Computed values

crystal; symmetry; theory; remark; result
trigonal BaCoO2; P3121; HSE06; -; net moment 0.00 μB/formula unit
monoclinic Pb4Hf3TiO12; Pm; r2SCANh; -; magnetic moment 0.00 μB/formula unit
CaCrRh2; P4/mmm; PBEsol; another spin order may be lower; total spin moment 2.0 μB per formula unit
Ra2NiTeO6; Fm-3m; r2SCAN; -; total magnetic moment 0.00 μB per formula unit